Computed values

Sc₅MoN₆ [#12]; r2SCAN; mean Bader basin volume (Sc) 8.5 Å³; mean Bader basin volume (Mo) 12.1 Å³; mean Bader basin volume (N) 13.0 Å³
Y8Si11 [Imm2]; r2SCAN; mean Bader basin volume (Y) 16.3 Å³; mean Bader basin volume (Si) 23.6 Å³
Na2BaCaCl6 [R3]; r2SCAN+rVV10; mean Bader basin volume (Na) 9.0 Å³; mean Bader basin volume (Ba) 28.0 Å³; mean Bader basin volume (Ca) 13.6 Å³; mean Bader basin volume (Cl) 35.6 Å³
RbBeCrTe3 [Cmcm]; r2SCAN+rVV10; mean Bader basin volume (Rb) 28.4 Å³; mean Bader basin volume (Be) 3.1 Å³; mean Bader basin volume (Cr) 12.4 Å³; mean Bader basin volume (Te) 42.6 Å³
YbNi₅Si₃ [#62]; r2SCAN; mean Bader basin volume (Yb) 13.8 Å³; mean Bader basin volume (Ni) 12.4 Å³; mean Bader basin volume (Si) 12.7 Å³
C₆H₉KO₈ [#4]; r2SCAN+rVV10; mean Bader basin volume (K) 20.8 Å³; mean Bader basin volume (H) 3.6 Å³; mean Bader basin volume (C) 5.4 Å³; mean Bader basin volume (O) 15.6 Å³
Ba3TaN3Cl2 [P63cm]; r2SCAN; mean Bader basin volume (Ba) 26.2 Å³; mean Bader basin volume (Ta) 12.7 Å³; mean Bader basin volume (N) 20.1 Å³; mean Bader basin volume (Cl) 29.4 Å³
KLiPu₂O₄ [#63]; r2SCAN+U; mean Bader basin volume (K) 20.0 Å³; mean Bader basin volume (Li) 2.9 Å³; mean Bader basin volume (Pu) 19.0 Å³; mean Bader basin volume (O) 16.1 Å³
Ba₃CaPb₂ [#72]; r2SCAN; mean Bader basin volume (Ba) 36.1 Å³; mean Bader basin volume (Ca) 17.9 Å³; mean Bader basin volume (Pb) 68.8 Å³
YIr3 [R-3m]; r2SCAN; mean Bader basin volume (Y) 14.1 Å³; mean Bader basin volume (Ir) 18.7 Å³
Sc₅MgPt₄ [#123]; r2SCAN; mean Bader basin volume (Sc) 11.2 Å³; mean Bader basin volume (Mg) 16.5 Å³; mean Bader basin volume (Pt) 27.2 Å³
Mg₃Ag₄Ga [#139]; r2SCAN; mean Bader basin volume (Mg) 6.1 Å³; mean Bader basin volume (Ag) 26.0 Å³; mean Bader basin volume (Ga) 17.5 Å³
NpMn₂Si₂ [#139]; r2SCAN; mean Bader basin volume (Np) 20.8 Å³; mean Bader basin volume (Mn) 13.3 Å³; mean Bader basin volume (Si) 18.7 Å³
CaGaI₃ [#12]; r2SCAN+rVV10; mean Bader basin volume (Ca) 14.6 Å³; mean Bader basin volume (Ga) 24.4 Å³; mean Bader basin volume (I) 51.6 Å³
Fe₅Al [#12]; r2SCAN; mean Bader basin volume (Fe) 12.8 Å³; mean Bader basin volume (Al) 7.7 Å³
C₁₅H₁₂N₄OS [#2]; r2SCAN+rVV10; mean Bader basin volume (C) 9.4 Å³; mean Bader basin volume (H) 5.7 Å³; mean Bader basin volume (O) 14.8 Å³; mean Bader basin volume (N) 14.2 Å³; mean Bader basin volume (S) 26.2 Å³
NbMn₂Ga₅ [#139]; r2SCAN; mean Bader basin volume (Nb) 15.9 Å³; mean Bader basin volume (Mn) 12.2 Å³; mean Bader basin volume (Ga) 15.5 Å³
ScRuGe2 [Pbam]; r2SCAN; mean Bader basin volume (Sc) 10.9 Å³; mean Bader basin volume (Ru) 18.0 Å³; mean Bader basin volume (Ge) 18.2 Å³
BaYAuSe₃ [#63]; r2SCAN+rVV10; mean Bader basin volume (Ba) 26.4 Å³; mean Bader basin volume (Y) 15.1 Å³; mean Bader basin volume (Au) 23.5 Å³; mean Bader basin volume (Se) 31.1 Å³
NdP₃O₉ [#20]; r2SCAN; mean Bader basin volume (Nd) 16.2 Å³; mean Bader basin volume (P) 2.8 Å³; mean Bader basin volume (O) 16.3 Å³
LaZr₂Si₄ [#71]; r2SCAN; mean Bader basin volume (La) 20.4 Å³; mean Bader basin volume (Zr) 15.9 Å³; mean Bader basin volume (Si) 20.6 Å³
KLiSrCl₄ [#11]; r2SCAN+rVV10; mean Bader basin volume (K) 21.8 Å³; mean Bader basin volume (Li) 3.3 Å³; mean Bader basin volume (Sr) 18.7 Å³; mean Bader basin volume (Cl) 34.5 Å³
La2YSn [P4/mmm]; r2SCAN; mean Bader basin volume (La) 29.1 Å³; mean Bader basin volume (Y) 22.2 Å³; mean Bader basin volume (Sn) 42.4 Å³
TlRuBrCl₆ [#1]; r2SCAN+rVV10; mean Bader basin volume (Tl) 31.3 Å³; mean Bader basin volume (Ru) 12.4 Å³; mean Bader basin volume (Br) 29.8 Å³; mean Bader basin volume (Cl) 29.1 Å³